Calculated properties

compound & space group & system & functional & result \\
\hline
C4H6N6O3 & C2/c & -2.4% biaxial strain in the (001) plane & HSE06+D3 & longest distance from O to its first shell of neighbours 1.351 Å \\
Ca2InRhO6 & P21/c & - & r²SCAN & mean Bader basin volume (Ca) 11.4 Å³; mean Bader basin volume (In) 11.3 Å³; mean Bader basin volume (Rh) 10.1 Å³; mean Bader basin volume (O) 12.8 Å³ \\
orthorhombic Ca$_{3}$WO$_{5}$Cl$_{2}$ & Pnma & - & r²SCAN & nearest neighbours (W–O) 1.74 Å; nearest neighbours (Ca–O) 2.29 Å; nearest neighbours (Ca–Cl) 2.71 Å \\
orthorhombic Ni$_{14}$CuGe & Amm2 & - & r²SCAN & states at the Fermi level 1.05 per eV per atom \\